DFT results

| compound | space group | system | theory | result |
|---|---|---|---|---|
| rhombohedral HfScN2 | R-3m, no. 166 | - | r2SCAN | Sc-site Vzz 0.02 ×10²¹ V/m²; Hf-site Vzz 0.39 ×10²¹ V/m²; asymmetry parameter of the electric field gradient at Hf 0.00; abs(CQ) for Hf 32.2 MHz; highest nuclear quadrupole resonance frequency of hafnium 6.89 MHz; N-site Vzz -0.01 ×10²¹ V/m² |
| orthorhombic Rb2SeS2 | Cmc21, no. 36 | - | r²SCAN+rVV10 | energy above hull (E_hull) 0.0 meV per atom; crystal binding energy relative to isolated atoms 3.08 eV/atom; theoretical density 3.46 g/cm^3 |
| rhombohedral FeMnBiSrO6 | R3, no. 146 | at 300 K | r²SCAN+U | phonon frequency below which 50% of the heat is carried for a grain size of 100 nm 59 1/cm; phonon frequency below which 90% of the heat is carried for a grain size of 100 nm 269 1/cm |
| monoclinic AlGeBi | P2/m, no. 10 | - | r²SCAN+rVV10 | ΔHf 0.05 eV/atom |
| orthorhombic Ga2ZnBaGe | F222, no. 22 | F222 order | PET-OMat-S (machine-learned potential) | Voigt–Reuss–Hill shear modulus 23.93 GPa; VRH-averaged elastic modulus E 61.19 GPa; largest normal-mode wavenumber at the simulation cell's Brillouin-zone center 189.4 1/cm; energy relative to the ordered I-4m2 structure 1.227 meV per atom; Poisson's ratio (Voigt–Reuss–Hill average) 0.279; longitudinal wave velocity of the polycrystalline aggregate 3.616 km/s |
| monoclinic AgPt4B | C2/c, no. 15 | - | r2SCAN | color coordinate L* 81; CIE a* 1; b* 6; chroma in the CIE L*a*b* colour space 6 |
| tetragonal Cu2NiFe | I-4m2, no. 119 | - | HSEsol | DOS within ~0.2 eV of EF 0.163 states/eV per atom; spin polarisation near the Fermi level 35.02 %; maximum site-projected spin moment 3.480 μB |
| tetragonal Mo3NbTa2 | P4/mmm, no. 123 | - | r2SCAN | K0 237 GPa |